Computed values

r²SCAN gives LaCoGe3 [#107] an electrons per atom (filled shells, La 5d) of 2.2, a band centre from the Fermi level (filled shells, La 5d) of -3.29 eV, an electrons per atom (filled shells, La 4f) of 0.2, a band centre from the Fermi level (filled shells, La 4f) of -1.77 eV, an electrons per atom (filled shells, Co 3d) of 8.0 and a band centre from the Fermi level (filled shells, Co 3d) of -1.83 eV.